Computed values

According to DFT-r2SCAN, VIrSi (space group Pnma) has a Curie–Weiss θ of -350 K and a magnon bandwidth of 280 meV.
At the DFT-r2SCAN level, SrMnN$_{2}$ (space group Cmce) shows a Curie–Weiss θ of -120 K.
According to r2SCAN+U, mariinskite (BeCr$_{2}$O$_{4}$) has a Curie–Weiss θ of -15 K.
According to r2SCAN+U, TlFeW2O8 (space group P-3m1) has a Curie–Weiss θ of -7.2 K.
According to r2SCAN+U+rVV10, Tl$_{2}$MnBr$_{4}$ (space group P2$_{1}$/m) has a Curie–Weiss θ of -6.0 K.
According to r2SCAN+U, Sr$_{2}$MnTaO$_{6}$ (space group P2$_{1}$/c) has a Curie–Weiss θ of -42 K.
At the r2SCAN+U level, NaMn(SO$_{4}$)$_{2}$ (space group C2/m) shows a Curie–Weiss θ of -11 K.
According to DFT-r2SCAN, CoS (space group P4/m) has a Curie–Weiss θ of -930 K. Experiment gives CoS (P63/mmc) a Curie-Weiss temperature of -645 K.
According to r2SCAN+U+rVV10, Co(NO$_{3}$)$_{2}$·2H$_{2}$O (space group P2$_{1}$/c) has a Curie–Weiss θ of -29 K.
At the DFT-r2SCAN level, ZrFeAl$_{5}$ (space group P4/mmm) (remark: The state that began with all its spins parallel has lost its moments, and lies 43 meV per spin above this order in r2SCAN, which is far less than parallel spins do in the model. So its spins don't follow the model, and none of these values can be relied on) shows a Curie–Weiss θ of -244 K.
At the DFT-r2SCAN level, MgCdMnTe$_{3}$ (space group P3m1) shows a Curie–Weiss θ of -234 K.
At the DFT-r2SCAN level, La$_{3}$MnGaS$_{7}$ (space group P6$_{3}$) shows a Curie–Weiss θ of -398 K, a speed of the fastest magnons of 19 km/s and a minimum spin-wave velocity of 1.2 km/s.